YBrCl2 (space group C2/m) was studied in r2SCAN+rVV10, where its shortest Y–Cl bond length equals 2.64 Å and its shortest Y–Br bond length equals 2.79 Å.
Within r2SCAN+rVV10, Ca3ZnP (space group Pnma) is found to have a shortest Ca–P bond length of 2.89 Å and a shortest Ca–Zn bond length of 3.03 Å.
Ba3Rh4Ga4 (space group I-43m) was studied in DFT-r2SCAN, where its shortest Rh–Ga bond length equals 2.50 Å and its shortest Ba–Ga bond length equals 3.24 Å.
LaBi5 (space group Cmmm) was studied in r2SCAN+rVV10, where its nearest-neighbour spacing d(Bi–Bi) equals 3.36 Å and its shortest La–Bi bond length equals 3.39 Å.
Al2S3 (space group Cmc21) was studied in r2SCAN+rVV10, where its shortest Al–S bond length equals 2.21 Å.
Within r2SCAN+rVV10, TlHg3Se2 (space group C2/m) is found to have a nearest-neighbour spacing d(Hg–Hg) of 2.64 Å, a shortest Hg–Se bond length of 2.70 Å and a shortest Tl–Se bond length of 3.22 Å.
Within DFT-r2SCAN, Pa7Te (space group Fm-3m) is found to have a nearest-neighbour spacing d(Pa–Pa) of 3.26 Å and a shortest Pa–Te bond length of 3.26 Å.
Within DFT-r2SCAN, CuZrS3 (space group P21/m) is found to have a shortest Cu–S bond length of 2.29 Å and a shortest Zr–S bond length of 2.62 Å.
Within r2SCAN+rVV10, AlH5C6OCl2 (space group P-1) is found to have a shortest H–C bond length of 1.08 Å, a nearest-neighbour spacing d(C–C) of 1.38 Å, a shortest C–O bond length of 1.40 Å, a shortest Al–O bond length of 1.82 Å and a shortest Al–Cl bond length of 2.09 Å.
Ba2Pd6SbP (space group R-3m) was studied in DFT-r2SCAN, where its shortest Pd–P bond length equals 2.32 Å, its shortest Pd–Sb bond length equals 2.64 Å and its shortest Ba–Pd bond length equals 3.40 Å.
Within r2SCAN+U, Rb2CeCrO4 (space group P-3m1) is found to have a shortest Cr–O bond length of 2.17 Å, a shortest Ce–O bond length of 2.36 Å and a shortest Rb–O bond length of 2.83 Å.
Within DFT-r2SCAN, TiNb3N4 (space group Pm-3m) is found to have a shortest Nb–N bond length of 2.19 Å and a shortest Ti–N bond length of 2.19 Å.
Within r2SCAN+rVV10, CsNaThBr6 (space group P-31c) is found to have a shortest Th–Br bond length of 2.85 Å, a shortest Na–Br bond length of 2.94 Å and a shortest Cs–Br bond length of 3.55 Å.
C19H11Cl2MnN3 (space group P-1) was studied in r2SCAN+rVV10, where its shortest C–H bond length equals 1.08 Å, its shortest C–N bond length equals 1.32 Å, its nearest-neighbour spacing d(C–C) equals 1.36 Å, its shortest Mn–N bond length equals 2.16 Å and its shortest Mn–Cl bond length equals 2.32 Å.
KPb2P5O15 (space group Pc) was studied in DFT-r2SCAN, where its shortest P–O bond length equals 1.48 Å, its shortest Pb–O bond length equals 2.44 Å and its shortest K–O bond length equals 2.75 Å.
V2CrZn (space group P4/mmm) was studied in DFT-r2SCAN, where its shortest V–Cr bond length equals 2.49 Å and its shortest V–Zn bond length equals 2.64 Å.
LaRhBi3 (space group Pbcm) was studied in r2SCAN+rVV10, where its shortest Rh–Bi bond length equals 2.76 Å, its nearest-neighbour spacing d(Bi–Bi) equals 3.15 Å and its shortest La–Bi bond length equals 3.32 Å.
Ag3CuF6 (space group R-3) was studied in DFT-r2SCAN, where its shortest Cu–F bond length equals 1.93 Å and its shortest Ag–F bond length equals 2.33 Å.
Within r2SCAN+U, Y-type hexaferrite BaZnFe6O11 is found to have a shortest Fe–O bond length of 1.86 Å, a shortest Zn–O bond length of 1.95 Å and a shortest Ba–O bond length of 2.76 Å.
Within DFT-r2SCAN, AuHf3N2 (space group P63/mmc) is found to have a shortest Hf–N bond length of 2.24 Å and a shortest Au–Hf bond length of 2.89 Å.
Within DFT-r2SCAN, Rb4K3Au3O2 (space group Immm) is found to have a shortest K–O bond length of 2.61 Å, a shortest Rb–O bond length of 2.68 Å and a shortest Rb–Au bond length of 3.54 Å.
Dy2HoIn3Te6 (space group C2/m) was studied in r2SCAN+rVV10, where its shortest Ho–Te bond length equals 3.07 Å, its shortest Dy–Te bond length equals 3.08 Å and its shortest In–Te bond length equals 3.37 Å.
ordered MgI1.5Cl0.5 (space group C2/m) was studied in r2SCAN+rVV10, where its shortest Mg–Cl bond length equals 2.52 Å and its shortest Mg–I bond length equals 2.85 Å.
Within DFT-r2SCAN, Ce(CN2)F (space group Cmcm) is found to have a shortest C–N bond length of 1.22 Å and a shortest Ce–F bond length of 2.52 Å.